* monoclinic AlNbO4 in C2/m, (001) surface: band alignment in G0W0 (on r²SCAN's bands) surface ionization energy (G0W0) 8.84 eV, E_vac − E_CBM (G0W0, most stable face) 2.91 eV
* (001) monoclinic Hg3Cd4O7HCl surface in P2_1/c: band alignment in G0W0 (on r²SCAN's bands) (remark: the crystal distorts in a learned potential) surface ionization energy (G0W0) 7.46 eV, E_vac − E_CBM (G0W0, most stable face) 5.05 eV